Compound & Space group & Method & Result \\
\hline
CaPdAl$_6$ & P4/mmm, no. 123 & DFT (PBEsol) & ρ(300 K) 12.1 μΩ·cm \\
InAl$_2$Sb$_3$ & Imm2, no. 44 & DD-r2SCANH with spin-orbit coupling & calculated band-gap energy 1.48 eV \\